r2SCAN+rVV10 predicts that ScSr2GeSe5 [Cmc21, orthorhombic] has a volume of the conventional unit cell of 939.6 Å³, a number of atoms in the cell of 36 and a volume per atom of 26.10 Å³.